SevenNet-0 (machine-learned potential) run on SiGeO4 in P21212, orthorhombic finished: unit cell volume = 103.7 Å³, number of formula units Z = 2
GGA-PBEsol run on HfPN in P4/nmm, tetragonal finished: unit-cell volume = 74.64 Å³, number of formula units Z = 2
r2SCAN meta-GGA run on Ti2Si in I4/mcm, tetragonal finished: cell volume V (Z = 4) = 185.1 Å³, volume per atom = 15.42 Å³
r2SCAN meta-GGA run on MgZnAgF5 in Cmc21, orthorhombic finished: volume of the unit cell = 403.8 Å³, number of formula units Z = 4